Simulation summary

## cubic BN, defect pair of a C-for-B substitution and a C-for-B substitution
r2SCAN meta-GGA results
binding energy E$_{b}$ (positive = bound) for (C$_{\mathrm{B}}$-C$_{\mathrm{B}}$)$^{+2}$ formed from C$_{\mathrm{B}}^{+1}$ + C$_{\mathrm{B}}^{+1}$: -0.79 eV
binding energy E$_{b}$ (positive = bound) for (C$_{\mathrm{B}}$-C$_{\mathrm{B}}$)$^{+1}$ formed from C$_{\mathrm{B}}^{0}$ + C$_{\mathrm{B}}^{+1}$: 0.51 eV
binding energy E$_{b}$ (positive = bound) for (C$_{\mathrm{B}}$-C$_{\mathrm{B}}$)$^{0}$ formed from C$_{\mathrm{B}}^{-1}$ + C$_{\mathrm{B}}^{+1}$: 1.54 eV

## rutile SnO$_{2}$ [No. 136], defect pair of an Al-for-Sn substitution and a Ga-for-Sn substitution
HSE06 hybrid DFT results
binding energy E$_{b}$ (positive = bound) for (Al$_{\mathrm{Sn}}$-Ga$_{\mathrm{Sn}}$)$^{-1}$ formed from Al$_{\mathrm{Sn}}^{0}$ + Ga$_{\mathrm{Sn}}^{-1}$: 0.37 eV
binding energy E$_{b}$ (positive = bound) for (Al$_{\mathrm{Sn}}$-Ga$_{\mathrm{Sn}}$)$^{-2}$ formed from Al$_{\mathrm{Sn}}^{-1}$ + Ga$_{\mathrm{Sn}}^{-1}$: -0.40 eV

## Ga1 In1 O4 Zn1 [No. 10], defect pair of a Zn antisite on the Ga site and a vacant Ga site, ordered arrangement of the alloy atoms
PBE0 results
remark: the host may rearrange around Zn_Ga–v_Ga(0); the host may rearrange around v_Ga(0); v_Ga can rearrange into a lower defect
binding energy E$_{b}$ (positive = bound) for (Zn$_{\mathrm{Ga}}$-Va$_{\mathrm{Ga}}$)$^{0}$ formed from Zn$_{\mathrm{Ga}}^{0}$ + Va$_{\mathrm{Ga}}^{0}$: 1.17 eV

## wurtzite GaN [No. 186], defect pair of a C-for-Ga substitution and a Cd-for-Ga substitution
r2SCAN meta-GGA results
binding energy E$_{b}$ (positive = bound) for (C$_{\mathrm{Ga}}$-Cd$_{\mathrm{Ga}}$)$^{+1}$ formed from C$_{\mathrm{Ga}}^{+1}$ + Cd$_{\mathrm{Ga}}^{0}$: 1.24 eV
binding energy E$_{b}$ (positive = bound) for (C$_{\mathrm{Ga}}$-Cd$_{\mathrm{Ga}}$)$^{0}$ formed from C$_{\mathrm{Ga}}^{+1}$ + Cd$_{\mathrm{Ga}}^{-1}$: 1.07 eV

## zinc blende SiGe, defect pair of a B-for-Si substitution and an interstitial F atom, ordered arrangement of the alloy atoms
HSE06 hybrid DFT results
remark: B_Si–F_i(0) can rearrange into a lower defect; B_Si–F_i can rearrange into a lower defect; B_Si(-1) can rearrange into a lower defect; F_i can rearrange into a lower defect
binding energy E$_{b}$ (positive = bound) for Fermi level in the middle of the gap: 0.16 eV
binding energy E$_{b}$ (positive = bound) for neutral defects: 1.26 eV

## β-Si$_{3}$N$_{4}$, defect pair of a B-for-Si substitution and a Mg-for-Si substitution
HSE06 hybrid DFT results
binding energy E$_{b}$ (positive = bound) for (B$_{\mathrm{Si}}$-Mg$_{\mathrm{Si}}$)$^{0}$ formed from B$_{\mathrm{Si}}^{0}$ + Mg$_{\mathrm{Si}}^{0}$: 0.95 eV
binding energy E$_{b}$ (positive = bound) for (B$_{\mathrm{Si}}$-Mg$_{\mathrm{Si}}$)$^{-2}$ formed from B$_{\mathrm{Si}}^{-1}$ + Mg$_{\mathrm{Si}}^{-1}$: 0.15 eV
binding energy E$_{b}$ (positive = bound) for (B$_{\mathrm{Si}}$-Mg$_{\mathrm{Si}}$)$^{-3}$ formed from B$_{\mathrm{Si}}^{-1}$ + Mg$_{\mathrm{Si}}^{-2}$: -1.09 eV

## monoclinic HfO$_{2}$, defect pair of a Ca-for-Hf substitution and a Lu-for-Hf substitution
r2SCAN meta-GGA results
binding energy E$_{b}$ (positive = bound) for (Ca$_{\mathrm{Hf}}$-Lu$_{\mathrm{Hf}}$)$^{-3}$ formed from Ca$_{\mathrm{Hf}}^{-2}$ + Lu$_{\mathrm{Hf}}^{-1}$: -0.37 eV

## 2H-MoS$_{2}$, defect pair of a F-for-S substitution and a vacant Mo site
HSE06 hybrid DFT results
binding energy E$_{b}$ (positive = bound) for (F$_{\mathrm{S}}$-Va$_{\mathrm{Mo}}$)$^{0}$ formed from F$_{\mathrm{S}}^{+1}$ + Va$_{\mathrm{Mo}}^{-1}$: 2.15 eV
binding energy E$_{b}$ (positive = bound) for (F$_{\mathrm{S}}$-Va$_{\mathrm{Mo}}$)$^{-1}$ formed from F$_{\mathrm{S}}^{0}$ + Va$_{\mathrm{Mo}}^{-1}$: 2.37 eV
binding energy E$_{b}$ (positive = bound) for (F$_{\mathrm{S}}$-Va$_{\mathrm{Mo}}$)$^{-2}$ formed from F$_{\mathrm{S}}^{0}$ + Va$_{\mathrm{Mo}}^{-2}$: 2.22 eV

## zinc-blende ZnSe [F-43m], Cl on Se's site next to a vacancy of Zn
HSE06 hybrid DFT results
binding energy E$_{b}$ (positive = bound) for (Cl$_{\mathrm{Se}}$-Va$_{\mathrm{Zn}}$)$^{-1}$ formed from Cl$_{\mathrm{Se}}^{+1}$ + Va$_{\mathrm{Zn}}^{-2}$: 1.32 eV

## Hf1 O4 Zr1 [No. 7], defect pair of a La-for-Zr substitution and a W-for-Hf substitution, ordered arrangement of the alloy atoms
PBE0 results
remark: La_Zr–W_Hf(-7) may not be converged; some electrons of La_Zr–W_Hf(-7) may be the host's own; the host may rearrange around La_Zr–W_Hf(-7); some electrons of W_Hf(-6) may be the host's own; W_Hf(-6) may not be converged; the host may rearrange around W_Hf(-6)
binding energy E$_{b}$ (positive = bound) for (La$_{\mathrm{Zr}}$-W$_{\mathrm{Hf}}$)$^{-7}$ formed from La$_{\mathrm{Zr}}^{-1}$ + W$_{\mathrm{Hf}}^{-6}$: -0.24 eV

## monoclinic ZrO$_{2}$, defect pair of a Ca-for-Zr substitution and an interstitial F atom
HSE06 hybrid DFT results
remark: Ca_Zr–F_i can rearrange into a lower defect; F_i can rearrange into a lower defect
binding energy E$_{b}$ (positive = bound) for Fermi level in the middle of the gap: 0.12 eV
binding energy E$_{b}$ (positive = bound) for Fermi level at the conduction band minimum: 0.12 eV

## α-Al2O3 [R-3c], Mg on Al's site next to interstitial Cu
HSE06 hybrid DFT results
remark: Mg_Al–Cu_i can rearrange into a lower defect
binding energy E$_{b}$ (positive = bound) for Fermi level in the middle of the gap: 0.66 eV
binding energy E$_{b}$ (positive = bound) for neutral defects: 7.68 eV

## beta-Ga$_{2}$O$_{3}$, defect pair of a Ca-for-Ga substitution and a N-for-O substitution
HSE06 hybrid DFT results
remark: Ca_Ga–N_O(+1) has rearranged away from the named sites; the host may rearrange around Ca_Ga–N_O(+1)
binding energy E$_{b}$ (positive = bound) for (Ca$_{\mathrm{Ga}}$-N$_{\mathrm{O}}$)$^{+1}$ formed from Ca$_{\mathrm{Ga}}^{-1}$ + N$_{\mathrm{O}}^{+2}$: 1.14 eV

## wurtzite ZnO [No. 186], defect pair of a Mg-for-Zn substitution and a Si-for-Zn substitution
HSE06 hybrid DFT results
binding energy E$_{b}$ (positive = bound) for (Mg$_{\mathrm{Zn}}$-Si$_{\mathrm{Zn}}$)$^{+2}$ formed from Mg$_{\mathrm{Zn}}^{0}$ + Si$_{\mathrm{Zn}}^{+2}$: -0.01 eV

## zinc-blende GaAs [F-43m], Mg on Ga's site next to interstitial Li
r2SCAN meta-GGA results
binding energy E$_{b}$ (positive = bound) for (Mg$_{\mathrm{Ga}}$-Li$_{\mathrm{i}}$)$^{0}$ formed from Mg$_{\mathrm{Ga}}^{-1}$ + Li$_{\mathrm{i}}^{+1}$: 0.35 eV

## wurtzite AlN [No. 186], defect pair of a Be-for-Al substitution and an interstitial H atom
PBE0 results
binding energy E$_{b}$ (positive = bound) for (Be$_{\mathrm{Al}}$-H$_{\mathrm{i}}$)$^{0}$ formed from Be$_{\mathrm{Al}}^{-1}$ + H$_{\mathrm{i}}^{+1}$: 1.93 eV
binding energy E$_{b}$ (positive = bound) for (Be$_{\mathrm{Al}}$-H$_{\mathrm{i}}$)$^{-2}$ formed from Be$_{\mathrm{Al}}^{-1}$ + H$_{\mathrm{i}}^{-1}$: -0.48 eV

## alpha-quartz SiO$_{2}$, defect pair of a Mg-for-Si substitution and an interstitial Li atom
r2SCAN meta-GGA results
binding energy E$_{b}$ (positive = bound) for (Mg$_{\mathrm{Si}}$-Li$_{\mathrm{i}}$)$^{0}$ formed from Mg$_{\mathrm{Si}}^{-1}$ + Li$_{\mathrm{i}}^{+1}$: 1.58 eV
binding energy E$_{b}$ (positive = bound) for (Mg$_{\mathrm{Si}}$-Li$_{\mathrm{i}}$)$^{-1}$ formed from Mg$_{\mathrm{Si}}^{-2}$ + Li$_{\mathrm{i}}^{+1}$: 2.71 eV